First-principles data

| Formula | Symmetry | Case | Functional | Remark | Result |
|---|---|---|---|---|---|
| hexagonal In3IrMg2 | No. 194 | - | r²SCAN | - | d_NN(Ir–In) 2.76 Å; d_NN(Mg–In) 3.16 Å |
| monoclinic AsTe2Y3 | No. 12 | - | r2SCAN+rVV10 | - | real permittivity ε′ at 633 nm 2.4; imaginary part of the dielectric function at 633 nm 3.2 |
| rhombohedral AgBiSn | No. 166 | neutral point defect V_{Sn}, 24-atom supercell, referenced to the pure elements | vdW-DF-cx | doubtful: it includes the strain energy of another functional's geometry | ΔE_f 1.45 eV |
| CrVO4-type InO4V | - | (010) slab, half a plane of In termination above 2 O | r²SCAN | - | filled surface-state level above E_v 0.50 eV; mean in-plane tensile surface stress -2.1 N/m |